DFT results

## Y3Mg11 [Immm]
r²SCAN results
unit-cell volume (28 atoms): 709.8 Å³

## In6AlP3Sb4 [No. 160]
GGA-PBE results
unit cell volume (hexagonal axes, Z = 3): 1308 Å³
volume per atom: 31.15 Å³

## CsBaSb [No. 129]
GGA-PBEsol results
unit cell volume (Z = 2): 302.0 Å³
volume per atom: 50.33 Å³

## LaYMn2Co2P4 [No. 21]
r²SCAN results
unit cell volume: 301.5 Å³
number of atoms in the cell: 20
volume per atom: 15.07 Å³

## Ta2PtAl5 [No. 123]
GGA-PBEsol results
unit cell volume: 125.9 Å³
number of formula units Z: 1
volume per atom: 15.73 Å³

## K3Bi2(PO4)3 [No. 15]
r²SCAN results
unit cell volume: 1138 Å³
number of formula units Z: 4

## KNa2Sb [No. 225]
GGA-PBEsol results
volume of the unit cell (16 atoms): 454.1 Å³

## InCuSe [No. 67]
LDA results
cell volume V (Z = 4): 339.5 Å³
volume per atom: 28.29 Å³